{"formula": "VWPt2", "sg": "Cmmm", "xc": "TPSS", "unit cell volume [Å³]": 117.3, "number of atoms in the cell": 8}
{"formula": "Ti4CoGe3", "sg": "I4/mcm", "xc": "DFT (r2SCAN)", "unit cell volume [Å³]": 475.1, "number of atoms in the cell": 32, "volume per atom [Å³]": 14.85}
{"formula": "InGa7Te8", "sg": "P3m1", "xc": "SevenNet-0+D3(BJ) (machine-learned potential)", "unit cell volume (16 atoms) [Å³]": 488.7}
{"formula": "HfOS", "sg": "P2_13", "xc": "CHGNet 0.3.0 (machine-learned potential)", "unit cell volume [Å³]": 185.5, "number of formula units Z": 4}
{"formula": "1T-NbSe2", "xc": "DFT (LDA)", "unit cell volume [Å³]": 60.45, "number of formula units Z": 1}
{"formula": "Zr2TiCo6P6", "sg": "Fmmm", "xc": "DFT (r2SCAN)", "unit cell volume (60 atoms) [Å³]": 745.1}
{"formula": "tetradymite-type Sb2SeTe2", "sg": "R-3m", "xc": "PBE+D3(BJ)", "unit cell volume (hexagonal axes, Z = 3) [Å³]": 445.1}
{"formula": "Fe2O3", "sg": "R3m", "xc": "r²SCAN+U", "unit cell volume (hexagonal axes, 120 atoms) [Å³]": 1298}